Simulation summary

r2SCAN meta-GGA predicts that AuTl₂ [I4/mcm] has an E_above_hull of 21 meV/atom, an E_coh of 2.57 eV/atom, a density of states at the Fermi level of 0.34 per eV per atom, a bare Sommerfeld coefficient of 2.40 mJ/(mol K²), a theoretical density of 13.1 g/cm3 and a formation enthalpy with spin-orbit coupling of -0.005 eV/atom.
r2SCAN meta-GGA predicts that La9ScMg2 [P4/mmm] has an E_above_hull of 46 meV/atom, an E_coh of 3.58 eV/atom, a density of states at the Fermi level of 1.20 per eV per atom, a bare Sommerfeld coefficient of 33.8 mJ/(mol K²) and a theoretical density of 5.49 g/cm3.
r2SCAN+rVV10 gives Y6AlBi2 [P-62m] an E_above_hull of 0.0 meV/atom, an E_coh of 4.54 eV/atom, a density of states at the Fermi level of 0.70 per eV per atom, a bare Sommerfeld coefficient of 14.76 mJ/(mol K²), a theoretical density of 6.21 g/cm3 and a formation enthalpy with spin-orbit coupling of -0.648 eV/atom.
PBEsol+DMFT gives Fe₄Al₃Si(110) surface [P4/mmm] (7.9 Å thick) a linear specific heat coefficient γ of 82.08 mJ/(mol K²).